DFT results

NiSi4P3 [No. 25] / DFT (r2SCAN) / density: 3.06 g/cm³ / energy above competing phases: 51 meV/atom / cohesive energy: 4.40 eV/atom / states at Fermi level: 0.21 per eV per atom
Nb2IrB2 [No. 128] / DFT (PBE) / density: 11.00 g/cm³ / energy above competing phases: 74 meV/atom / cohesive energy: 7.44 eV/atom / states at Fermi level: 0.67 per eV per atom